First-principles data

Crystal, Symmetry, Case, Theory, "b* color value (+ yellow, − blue)", Chroma in the L*a*b* color space, Fraction of incident solar radiation absorbed by a flat surface [%], Visible light transmission (VLT) at 10 nm film thickness [%], Width of the photon-energy interval showing hyperbolic behaviour [eV], Reflectance difference between polarizations at 633 nm [points]
LiMg3Ga3, Cmcm, "wavelength: 633, thickness: 10", r2SCAN, -6, 6, 29, 18, 0.00, 29